First-principles data

Task: estimate the r2SCAN result for SrLa4In5 in P4/mmm.
Answer: CIELAB lightness 83, CIE a* -3, b* coordinate in CIELAB colour space 2 and C* value in CIELAB color space 4

Task: estimate the r2SCAN result for Mg2ZrRh3 in P-3m1.
Answer: CIELAB lightness 77, CIE a* -1, b* coordinate in CIELAB colour space 5 and C* value in CIELAB color space 6

Task: estimate the r2SCAN result for Pd4CuAl3 in P4/mmm.
Answer: CIELAB lightness 83, CIE a* 1, b* coordinate in CIELAB colour space 19 and C* value in CIELAB color space 19

Q: What does r2SCAN give for YZrFe4 in F-43m?
A: The CIELAB lightness is 80, the CIE a* is 3, the b* coordinate in CIELAB colour space is 4 and the C* value in CIELAB color space is 6.

Task: estimate the r2SCAN+rVV10 result for Sn6Te3Se2S in C2/m.
Answer: CIELAB lightness 86, CIE a* 3, b* coordinate in CIELAB colour space 0.00 and C* value in CIELAB color space 3

Q: What does r2SCAN give for ScRhPtSn in F-43m?
A: The CIELAB lightness is 68, the CIE a* is 0.00, the b* coordinate in CIELAB colour space is -2 and the C* value in CIELAB color space is 2.

Q: What does r2SCAN give for Y4Rh2Au in R-3m?
A: The CIELAB lightness is 75, the CIE a* is 5, the b* coordinate in CIELAB colour space is 10 and the C* value in CIELAB color space is 11.

Q: What does r2SCAN give for ZrVAl in P4mm?
A: The CIELAB lightness is 79, the CIE a* is 2, the b* coordinate in CIELAB colour space is 1 and the C* value in CIELAB color space is 2.

Q: What does r2SCAN give for Na4Pb in I4/m?
A: The CIELAB lightness is 78, the CIE a* is 1, the b* coordinate in CIELAB colour space is -1 and the C* value in CIELAB color space is 1.

Task: estimate the r2SCAN result for LaGaC in C2/m.
Answer: CIELAB lightness 77, CIE a* -3, b* coordinate in CIELAB colour space 5 and C* value in CIELAB color space 6

Task: estimate the r2SCAN result for Ga3Ge in Fm-3m.
Answer: CIELAB lightness 97, CIE a* 0.00, b* coordinate in CIELAB colour space 0.00 and C* value in CIELAB color space 0.00

Q: What does r2SCAN give for Ba3In in P6_3/mmc?
A: The CIELAB lightness is 73, the CIE a* is 2, the b* coordinate in CIELAB colour space is 0.00 and the C* value in CIELAB color space is 2.

Task: estimate the r2SCAN result for MgZr2 in R-3m.
Answer: CIELAB lightness 81, CIE a* 3, b* coordinate in CIELAB colour space -2 and C* value in CIELAB color space 4

Task: estimate the r2SCAN result for Ta3Nb4W2 in C2/m.
Answer: CIELAB lightness 78, CIE a* 0.00, b* coordinate in CIELAB colour space 2 and C* value in CIELAB color space 2

Task: estimate the r2SCAN result for La12ScAl3 in P4/mmm.
Answer: CIELAB lightness 87, CIE a* -1, b* coordinate in CIELAB colour space 1 and C* value in CIELAB color space 1

Task: estimate the r2SCAN result for Ir2Zn11 in I-43m.
Answer: CIELAB lightness 78, CIE a* 5, b* coordinate in CIELAB colour space -1 and C* value in CIELAB color space 5

Q: What does r2SCAN give for LaIrAl in Pnma?
A: The CIELAB lightness is 76, the CIE a* is -1, the b* coordinate in CIELAB colour space is -2 and the C* value in CIELAB color space is 2.

Q: What does r2SCAN give for Ca8Pt2Sn in C2/m?
A: The CIELAB lightness is 77, the CIE a* is -1, the b* coordinate in CIELAB colour space is 9 and the C* value in CIELAB color space is 9.

Task: estimate the r2SCAN result for Y4PtSn8 in Pmm2.
Answer: CIELAB lightness 79, CIE a* 0.00, b* coordinate in CIELAB colour space 2 and C* value in CIELAB color space 2

Q: What does r2SCAN give for YCo3Si2 in P6/mmm?
A: The CIELAB lightness is 74, the CIE a* is 3, the b* coordinate in CIELAB colour space is 6 and the C* value in CIELAB color space is 7.

Q: What does r2SCAN give for Sr2Au7Sb in P-4m2?
A: The CIELAB lightness is 79, the CIE a* is 4, the b* coordinate in CIELAB colour space is 9 and the C* value in CIELAB color space is 10.

Q: What does r2SCAN give for HfTi4In in Cmmm?
A: The CIELAB lightness is 80, the CIE a* is 1, the b* coordinate in CIELAB colour space is 1 and the C* value in CIELAB color space is 2.

Task: estimate the r2SCAN result for Ta6Mo in I4/mmm.
Answer: CIELAB lightness 73, CIE a* 1, b* coordinate in CIELAB colour space -1 and C* value in CIELAB color space 2

Task: estimate the r2SCAN result for MgInSn4 in C2/m.
Answer: CIELAB lightness 92, CIE a* 1, b* coordinate in CIELAB colour space 1 and C* value in CIELAB color space 1